Compound	System	Functional	Remark	Result
Ta–O glass (28.6 at.% Ta and 71.4 at.% O)	interstitial Ni, mean over sites, Fermi level at the valence band's top, against fcc Ni	r2SCAN	the same calculation in HSE06 failed its lab check; a learned potential made the glass	formation energy (charge +3) -4.39 eV; formation energy (charge +2) -3.86 eV; formation energy (charge +1) -1.42 eV; formation energy (charge 0) 1.86 eV
Hf–Si–O glass (16.7 at.% Hf, 16.7 at.% Si and 66.7 at.% O)	In on the Si site, mean over sites, Fermi level at the valence band's top, against tetragonal In and Si	r2SCAN	the same calculation in HSE06 failed its lab check; a learned potential made the glass	formation energy (charge 0) 6.41 eV; formation energy (charge -1) 6.97 eV; formation energy (charge -2) 10.82 eV; formation energy (charge -3) 14.42 eV
Al–Si–O glass (25 at.% Al, 12.5 at.% Si and 62.5 at.% O)	interstitial Na, mean over sites, Fermi level at the valence band's top, against bcc Na	r2SCAN	the same calculation in HSE06 failed its lab check; a learned potential made the glass	formation energy (charge +1) -4.23 eV; formation energy (charge 0) 0.13 eV
amorphous Si3N4	Ca on Si's site, mean over sites, Fermi level at the valence band's top, against fcc Ca and Si	r2SCAN	the same calculation in HSE06 failed its lab check in oxides; a learned potential made the glass	formation energy (charge 0) 1.97 eV; formation energy (charge -1) 2.70 eV; formation energy (charge -2) 3.47 eV
amorphous SnO2	Mo on Sn's site, mean over sites, Fermi level at the valence band's top, against bcc Mo and grey Sn	r2SCAN	the same calculation in HSE06 failed its lab check; a learned potential made the glass; only 1 of 6 sites gave a value	formation energy (charge -1) 2.07 eV
Nb–O glass (28.6 at.% Nb and 71.4 at.% O)	vacancy on the O site, mean over sites, Fermi level at the valence band's top, against O2 molecules	r2SCAN	the same calculation in HSE06 failed its lab check; a learned potential made the glass	formation energy (charge +2) -1.88 eV; formation energy (charge +1) 1.13 eV; formation energy (charge 0) 4.04 eV
Al–O glass (40 at.% Al and 60 at.% O)	Pt on the Al site, mean over sites, Fermi level at the valence band's top, against fcc Pt and fcc Al	r2SCAN	the same calculation in HSE06 failed its lab check; a learned potential made the glass	formation energy (charge +1) 7.81 eV; formation energy (charge 0) 8.74 eV; formation energy (charge -1) 10.47 eV; formation energy (charge -2) 13.89 eV; formation energy (charge -3) 17.11 eV